Simulation summary

Within DFT (r2SCAN), BiHo<sub>6</sub>O<sub>12</sub> (space group R-3) is found to have a formation energy per atom of -3.31 eV atom⁻¹.